Compound; Symmetry; Case; Theory; Upper cut-off frequency enclosing 50% of the integrated spectral thermal conductivity κ(ω) [cm^-1]; Upper cut-off frequency enclosing 90% of the integrated spectral thermal conductivity κ(ω) [cm^-1]
RbFe2F6; Pnma; at 300 K; r2SCAN+U; 42; 337
Ba4LaMn3O12; R-3m, rhombohedral; at a temperature of 300 K; r2SCAN+U; 63; 294
NiU2O6; P321, trigonal; at a temperature of 600 K; r2SCAN+U; 45; 116
LaCrTeO6; P-31c, trigonal; at a temperature of 600 K; r2SCAN+U; 73; 316
X1-Er2SiO5; -; at a temperature of 300 K; r2SCAN; 57; 191
rhombohedral Cr2S3; R-3; at 600 K; r2SCAN; 79; 158
BiInTeO6; P-31c, trigonal; at a temperature of 600 K; r2SCAN; 55; 343
CuMgO2; I41/amd, tetragonal; at a temperature of 300 K; r2SCAN; 77; 308
Sr3Al2As4; C2/c; at 300 K; r2SCAN+rVV10; 39; 123